| compound | symmetry | case | functional | remark | result |
|---|---|---|---|---|---|
| Ba₂MgB₆O₁₂ | R3̄ | point defect Oᵢ | r²SCAN with HSE06 band edges | further charges may be stable | unpaired electrons (charge +2) 0.00; unpaired electrons (charge +1) 1; unpaired electrons (charge 0) 0.00; unpaired electrons (charge -2) 0.00 |
| marcasite-type RuTe₂ | - | point defect F_{Te} | r²SCAN with HSE06 band edges | - | unpaired electrons (charge +1) 0.00; unpaired electrons (charge 0) 1; unpaired electrons (charge -1) 0.00 |
| ErMoO4F | P21/c | F on O's site, site 4e at 0.31 0.22 0.29 | r²SCAN with HSE06 band edges | further charges may be stable | unpaired electrons (charge +1) 0.00; unpaired electrons (charge 0) 1 |
| melilite-type Sr₂MgGe₂O₇ | - | point defect Al_{Mg} | r²SCAN with HSE06 band edges | - | unpaired electrons (charge +1) 0.00; unpaired electrons (charge 0) 1; unpaired electrons (charge -1) 0.00 |
| AgGaSiS₄ | I4̄ | point defect Ag_{Ga} | r²SCAN with HSE06 band edges | - | unpaired electrons (charge -1) 1; unpaired electrons (charge -2) 0.00 |
| C₄H₄BrN₂NaO₃ | C2/c | point defect V_{N}, crystallographic site 8f, atomic coordinates (0.25, 0.49, 0.99) | r²SCAN+rVV10 with HSE06 band edges | - | unpaired electrons (charge +1) 0.00; unpaired electrons (charge 0) 1; unpaired electrons (charge -1) 0.00 |
| BiCuPdSe₃ | P2₁2₁2₁ | point defect Bi_{Pd} | r²SCAN with HSE06 band edges | - | unpaired electrons (charge 0) 1; unpaired electrons (charge -1) 0.00 |
| double perovskite Ba₂YSbO₆ | - | point defect W_{Sb} | r²SCAN with HSE06 band edges | further charges may be stable | unpaired electrons (charge +1) 0.00; unpaired electrons (charge 0) 1; unpaired electrons (charge -1) 2 |
| ordered Ca₃BiAs₀.₅P₀.₅ | P2₁/c | point defect V_{Ca}, 4e (0.36, 0.2, 0.05) | r²SCAN+rVV10 with HSE06 band edges | - | unpaired electrons (charge +3) 1; unpaired electrons (charge +2) 0.00; unpaired electrons (charge -1) 1; unpaired electrons (charge -2) 0.00 |
| Mg3ZnO4 | Pm-3m | Mg vacancy | r²SCAN with HSE06 band edges | further charges may be stable | unpaired electrons (charge -1) 1; unpaired electrons (charge -2) 0.00 |
| half-Heusler TaPtGa | - | point defect V_{Ta} | r²SCAN with HSE06 band edges | - | unpaired electrons (charge 0) 1; unpaired electrons (charge -1) 2; unpaired electrons (charge -2) 3; unpaired electrons (charge -3) 2 |
| ordered CuAlSe₁.₅S₀.₅ | C2 | vanadium atom occupying a Cu lattice site | r²SCAN with HSE06 band edges | - | unpaired electrons (charge +2) 2; unpaired electrons (charge +1) 3; unpaired electrons (charge 0) 4 |
| AgHg₂AlTe₄ | I4̄2m | point defect Ni_{Al} | r²SCAN+rVV10 with HSE06 band edges | - | unpaired electrons (charge +1) 0.00; unpaired electrons (charge 0) 3; unpaired electrons (charge -1) 2 |
| CaGaO(BO₃) | Ccc2 | point defect Li_{Ca} | r²SCAN with HSE06 band edges | - | unpaired electrons (charge +1) 0.00; unpaired electrons (charge 0) 1; unpaired electrons (charge -1) 0.00 |
| CaSc₂O₄ | Fd3̄m | point defect N_{O} | r²SCAN with HSE06 band edges | further charges may be stable | unpaired electrons (charge +2) 1; unpaired electrons (charge 0) 1; unpaired electrons (charge -1) 0.00 |
| La₃Au₃Bi₄ | I4̄3d | point defect V_{Bi} | r²SCAN+rVV10 with HSE06 band edges | - | unpaired electrons (charge +1) 0.00; unpaired electrons (charge 0) 1; unpaired electrons (charge -1) 0.00 |